Simulation summary

DFT (r2SCAN) run on Ba2MgAl3Ge4 in P-4m2 finished: mean interband ε2 from 800 to 2500 nm = 13
HSE06+BSE run on PtN2O2 in R-3m, at 3 GPa finished: energy of the lowest bright exciton = 3.365 eV, refractive index at 589 nm with excitons = 2.459
MS0 run on Tl2PbGeBr6 in R3 finished: mean electron effective mass = 0.41 m_e
DFT (r2SCAN) run on ScIrSn in P63/mmc finished: mean Bader basin volume (Sc) = 10.8 Å³, mean Bader basin volume (Ir) = 25.4 Å³, mean Bader basin volume (Sn) = 19.3 Å³
r²SCAN with spin–orbit coupling run on LiScGeSe3 in P21/m finished: valence spin splitting = 0.00 meV, valence spin splitting coefficient α = 0.00 eV Å, conduction spin splitting = 0.00 meV, conduction spin splitting coefficient α = 0.00 eV Å
DFT (r2SCAN) run on kagome FeSn finished: magnetisation = 0.76 T, spin polarisation at Fermi level = 7 %
r²SCAN with spin–orbit coupling run on NbOI2 in C2 (remark: The undoped crystal's own electrons and holes change the coefficient by 10 μV/K or more up to 10¹⁹ per cm³ at 900 K, and the second set's often at heavier doping and lower temperature too. Those values, of which some even have their sign reversed, hang on the gap, and on giving electrons and holes the same relaxation time. r2SCAN usually makes a gap too narrow. HSE06 gives these bands a gap of 1.61 eV) finished: undoped conductivity over relaxation time (600 K) = 0.00072 ×10¹⁸ per Ω m s, undoped conductivity over relaxation time (900 K) = 0.033 ×10¹⁸ per Ω m s
r²SCAN+rVV10 run on Ba4As2ICl in P2/m finished: electron density of states mass = 0.91 m_e, effective density of conduction states at 300 K = 2.2e+19 per cm³, distance to the next conduction band = 0.02 eV, hole mass = 3.0 m_e, hole density of states mass = 5.6 m_e, effective density of valence states at 300 K = 3.3e+20 per cm³
r²SCAN+rVV10 with HSE06 band edges run on BiOF(001) (P4/nmm)/Cs2PtCl6(100) (Fm-3m) finished: valence offset (film less substrate) = -1.14 eV
r²SCAN+rVV10 run on BN(110) (F-43m) covered by NbB(010) (Cmcm), fit 2 (remark: this method failed a lab check: work of separation) finished: work of separation = 2.87 J/m²
DFT (r2SCAN) run on La2O(CN2)2 in C2/c, for T = 300 K finished: lattice thermal conductivity (a) = 3.4 W/(m K), lattice thermal conductivity (b) = 3.4 W/(m K), lattice thermal conductivity (c) = 3.7 W/(m K)
r²SCAN+rVV10 with HSE06 band edges run on Li2In2SiSe6 in Cc, Al on Si's site, in the growth that favours it most finished: formation energy with Fermi level in mid gap = 0.61 eV
r²SCAN+U run on BiGa2CrO6 in C2/c finished: mean Bader charge (Bi) = 1.91 e, mean Bader charge (Ga) = 1.94 e, mean Bader charge (Cr) = 1.93 e, mean Bader charge (O) = -1.28 e
DFT (r2SCAN) run on KRhBeH6 in P312 finished: electron mass (in the ab plane) = 0.64 m_e, electron mass (along c) = 1.8 m_e
r²SCAN+rVV10 run on α-GeTe finished: hole mass in the lightest direction = 0.15 mₑ, hole mass in the heaviest direction = 0.21 mₑ, density-of-states mass of the holes = 0.86 mₑ, holes' distance to the next band at their edge = 1.61 eV, holes' least distance to the next band, among the states near their edge = 1.48 eV, distance from the holes' edge to the other spin's = 0.00 eV; vs observed: hole mass 0.3 m_e (2e+20 carriers per cm³, density-of-states)
DFT (r2SCAN) run on Hf5AlSn2 in I4/mcm finished: unscreened plasma energy of free electrons = 2.35 eV, least unscreened plasma energy over polarisations = 1.90 eV, lowest plasmon = 17.94 eV, sunlight absorbed by an opaque piece = 47 %, daylight through a 10 nm film = 31 %, width of hyperbolic range = 0.00 eV
DFT (r2SCAN) run on Co3Ni7 in C2/m, (510)-oriented surface, Co3Ni7 termination above Co3Ni7 finished: outer atoms move out from slab middle (Co) = -0.04 Å, outer atoms move out from slab middle (Ni) = -0.04 Å
hybrid DFT (HSE06) run on SmBi2O4I in P4/mmm, holes finished: Seebeck coefficient at 600 K (doping 1e+18 per cm³) = 677 μV/K, Seebeck coefficient at 600 K (doping 1e+19 per cm³) = 478 μV/K, Seebeck coefficient at 600 K (doping 1e+20 per cm³) = 282 μV/K, Seebeck coefficient at 600 K (doping 1e+21 per cm³) = 110 μV/K
r²SCAN with spin–orbit coupling run on KZnUN3 in P21/m finished: valence spin splitting = 0.00 meV, valence spin splitting coefficient α = 0.00 eV Å, conduction spin splitting = 0.00 meV, conduction spin splitting coefficient α = 0.00 eV Å
DFT (PBEsol) run on PtAgSn6 in R-3 finished: lowest optical phonon at the zone centre (negative if imaginary) = 32.82 cm⁻¹
DFT (r2SCAN) run on CuAsTe in Pnma, (010)-oriented surface finished: surface energy = 0.39 J/m2
DFT (r2SCAN) run on CsCl-type LiAg finished: formation energy = -0.16 eV/atom
r²SCAN+U run on YbPuO4 in R-3m finished: magnetisation = 0.31 T
DFT (r2SCAN) run on Pd2Pt7GaSb2 in Cmmm finished: unscreened plasma energy of free electrons = 3.59 eV, least unscreened plasma energy over polarisations = 2.46 eV, lowest plasmon = 19.65 eV, plasmonic quality −ε1/ε2 at 633 nm = 0.09, sunlight absorbed by an opaque piece = 38 %, daylight through a 10 nm film = 14 %
DFT (r2SCAN) run on Sr6RhGa2 in P-62m finished: absorption of a small sphere in water (400 to 700 nm) = 32 μm²/μm³, absorption of a small sphere in water (700 to 1350 nm) = 6.0 μm²/μm³
DFT (r2SCAN) run on MnCo2Ni8 in C2/m finished: quadrupole coupling size (Co) = 19.2 MHz, highest NQR line (Co) = 3.87 MHz
DFT (r2SCAN) run on Ca2Cu4AgGe3 in P-4m2 finished: interband ε2 (3 eV) = 8.6, interband ε2 (5 eV) = 6.3
r²SCAN+rVV10 shifted to the HSE06 gap run on C24H12Cl4O8S8 in C2/m finished: refractive index at 589 nm (nearly perpendicular to the bc plane) = 1.40, refractive index at 589 nm (at 9° from c) = 2.07, refractive index at 589 nm (along b) = 3.29
r²SCAN with HSE06 band edges run on ordered Ba0.25Sr0.75O in Cmmm, native Sr interstitial (remark: further charges may be stable) finished: unpaired electrons (charge +2) = 0.00, unpaired electrons (charge +1) = 1
r²SCAN+rVV10 run on a-SnO2-Ga2O3-ZnO (molar ratio 80.2:7:12.8) (remark: a learned potential made the glass) finished: Cahill-Pohl minimum thermal conductivity at 300 K = 0.98 W/(m K), Cahill-Pohl minimum thermal conductivity at high temperature = 1.1 W/(m K), longitudinal speed of sound = 5.30 km/s, transverse speed of sound = 2.75 km/s
r²SCAN+rVV10 run on Sr2AuP in P21/m, at 600 K finished: frequency below which heat is carried (50%) = 30 cm-1, frequency below which heat is carried (90%) = 126 cm-1
hybrid DFT (HSE06) run on CdSnP2(110) (I-42d)/AlGaAs2(100) (P-4m2) [zincblende (110)] (remark: not checked against measurements) finished: valence offset (film less substrate) = -0.09 eV, conduction offset (film less substrate) = -0.65 eV